DFT results

We ran the study of adsorption in BEEF-vdW (on RPBE's structures) on a (131) slab of HfTa5C5 (space group Cm, #8) (slab: large) and found that its spread of the adsorption energy of H over BEEF-vdW's ensemble is 0.09 eV.